Simulation summary

At the r2SCAN+SOC level, neutral N_{i} in Mg2TiSn [P4/mmm, #123] (calculated in a cell of 32 atoms) shows an average DOS within approximately ±0.4 eV of the Fermi level of 0.634 states/eV per atom.